DFT results

formula & space group & method & result \\
\hline
Nb₃Co₂In₃ & P6̄2m & PBEsol & unit cell volume 134.1 Å³; number of atoms in the cell 8 \\
ordered Cs₀.₅Li₀.₅Cl & P4/nmm & HSE06 & unit cell volume 231.3 Å³; number of atoms in the cell 8 \\
Sc₅Se₈ & C2/m & r2SCAN+rVV10 & unit cell volume 636.0 Å³; number of atoms in the cell 26; volume per atom 24.46 Å³ \\
PdAu₂Sn₄ & R3̄m & PBEsol & unit cell volume (hexagonal axes, Z = 3) 474.3 Å³ \\
CuAl₂O₄ & Fd3̄m & PBE & unit cell volume (Z = 8) 544.3 Å³; volume per atom 9.720 Å³ \\
delta-TiH2 & Fm-3m & PBE & unit cell volume 86.49 Å³; number of atoms in the cell 12; volume per atom 7.208 Å³ \\
Cu₂ZnSiS₃Se & Cm & PET-MAD-S 1.6 (machine-learned potential) & unit cell volume 298.7 Å³; number of atoms in the cell 16 \\
Nb₃As & Pm3̄n & r2SCAN & unit cell volume (8 atoms) 134.6 Å³ \\
Ni3ZrO5 & Pc & r2SCAN+U & unit cell volume (72 atoms) 745.9 Å³ \\
TaPd₃Pt₄ & I4/mmm & r2SCAN & unit cell volume (16 atoms) 245.1 Å³ \\
BaAl₂S₄ & I422 & PBEsol & unit cell volume 345.5 Å³; number of atoms in the cell 14; volume per atom 24.68 Å³ \\
Na₂Cr₂O₇ & C2/m & r2SCAN & unit cell volume (Z = 2) 321.4 Å³ \\
In₈AlGaP₆Bi₄ & C2 & PBEsol & unit cell volume 1151 Å³; number of formula units Z 2 \\
Cs₂MgBr₃Cl & Immm & HSE06 & unit cell volume 502.2 Å³; number of formula units Z 2 \\
ScPt₂Ga & I4/mmm & rev-vdW-DF2 & unit cell volume (Z = 2) 127.0 Å³ \\
rutile GeO₂ & - & rigid-ion Morse (force field) & unit cell volume (6 atoms) 56.43 Å³ \\
CsPtO6I & P312 & PBEsol & unit cell volume (Z = 1) 158.6 Å³; volume per atom 17.63 Å³ \\
Ba₂Bi₂OSe₄ & P2₁/m & r2SCAN+rVV10 & unit cell volume 517.7 Å³; number of atoms in the cell 18 \\
CuAu-ordered In₀.₅Ga₀.₅P & - & GFN1-xTB (tight binding) & unit cell volume 96.25 Å³; number of atoms in the cell 4 \\
InGaSb₂ & P3m1 & SevenNet-l3i5 (machine-learned potential) & unit cell volume 132.9 Å³; number of formula units Z 1; volume per atom 33.23 Å³ \\
SnGe₃Te₄ & Cm & SevenNet-l3i5 (machine-learned potential) & unit cell volume 474.8 Å³; number of formula units Z 2 \\
HfMoN₂ & P312 & optB88-vdW & unit cell volume 132.1 Å³; number of atoms in the cell 12 \\
MgAg₂F₈ & I422 & r2SCAN & unit cell volume 279.9 Å³; number of formula units Z 2 \\
InB₃P₄ & P4̄3m & GFN1-xTB (tight binding) & unit cell volume (8 atoms) 124.5 Å³; volume per atom 15.57 Å³ \\